Q: What does SevenNet-l3i5 (machine-learned potential) give for Mn2CoPd in P4/mmm?
A: The unit cell volume is 54.00 Å³, the number of formula units Z is 1 and the volume per atom is 13.50 Å³.

Task: estimate the HSE06 result for WIn2BiO8 in Cmmm.
Answer: unit cell volume 310.2 Å³ and number of formula units Z 2

Q: What does PBEsol give for WNi4 in I4/m?
A: The unit cell volume (10 atoms) is 112.7 Å³.

Q: What does PBE give for YScIn2O6 in R3?
A: The unit cell volume (hexagonal axes, Z = 3) is 398.1 Å³.

Task: estimate the PBE result for Mg4Zn3O7 in R3m.
Answer: unit cell volume (hexagonal axes, Z = 3) 415.1 Å³

Q: What does r2SCAN give for Sc2CrFeSi2 in P2_1/m?
A: The unit cell volume is 194.9 Å³ and the number of atoms in the cell is 12.

Task: estimate the CHGNet 0.3.0 (machine-learned potential) result for Ti in Im-3m.
Answer: unit cell volume 34.97 Å³ and number of atoms in the cell 2

Task: estimate the SevenNet-l3i5 (machine-learned potential) result for Ag4Co in I4/m.
Answer: unit cell volume 169.7 Å³ and number of atoms in the cell 10

Task: estimate the SevenNet-0 (machine-learned potential) result for MgZnO2 in C2/m.
Answer: unit cell volume 158.4 Å³ and number of formula units Z 4

Q: What does AM05 give for Li4In2GaBi in R-3m?
A: The unit cell volume (hexagonal axes, Z = 3) is 459.6 Å³.

Q: What does HSE06 give for Zr2Ta2SiGe in Imma?
A: The unit cell volume (24 atoms) is 439.6 Å³ and the volume per atom is 18.32 Å³.

Task: estimate the PET-OMAD-S (machine-learned potential) result for TaTe4 in P4/mcc.
Answer: unit cell volume 288.5 Å³ and number of atoms in the cell 10

Task: estimate the r2SCAN result for Zr2MoGe2Si4 in C222.
Answer: unit cell volume 286.7 Å³, number of atoms in the cell 18 and volume per atom 15.93 Å³

Q: What does r2SCAN give for GeO2 in Fddd?
A: The unit cell volume is 249.3 Å³ and the number of formula units Z is 8.

Task: estimate the vdW-DF result for InBN2 in P3m1.
Answer: unit cell volume 45.04 Å³ and number of atoms in the cell 4

Task: estimate the PET-OMat-S (machine-learned potential) result for Ta2RhAl5 in P4/mmm.
Answer: unit cell volume 127.6 Å³ and number of atoms in the cell 8